DFT results

When Zr5TiIr6 (space group C2/m) is calculated with r2SCAN, the cell volume is 425.5 Å³ and the number of formula units Z is 2.